Q: What does GFN1-xTB (tight binding) give for PbSi7 in I-42m?
A: The unit cell volume (16 atoms) is 382.9 Å³.

Q: What does r²SCAN+SOC give for Ca2PdZn3 in R-3m?
A: The cell volume (hexagonal axes, Z = 3) is 344.4 Å³.

Task: estimate the PET-OMat-S+D3(BJ) (machine-learned potential) result for ordered BeSn0.5Si0.5P2 in I-4.
Answer: volume of the conventional unit cell (16 atoms) 283.8 Å³

Q: What does DFT-r2SCAN give for CoPtAl in Cmcm?
A: The unit cell volume is 162.1 Å³ and the number of atoms in the cell is 12.

Task: estimate the r²SCAN+rVV10 result for CsAsCl4 in P-1.
Answer: conventional cell volume (Z = 4) 730.3 Å³

Q: What does r²SCAN+rVV10 give for K4La3AcSe8 in R-3m?
A: The unit-cell volume (hexagonal axes, Z = 3) is 1553 Å³.

Q: What does DFT (LDA) give for NiCu3Al2 in Cmmm?
A: The unit cell volume is 140.4 Å³ and the number of formula units Z is 2.

Q: What does DFT-HSE06 give for CaSe2 in C2/c?
A: The unit-cell volume (12 atoms) is 312.9 Å³.